Formula, Space group, Method, Unit cell volume (Z = 2) [Å³], Volume per atom [Å³]
ZnNi₂Y, #51, r2SCAN meta-GGA, 127.1, 15.89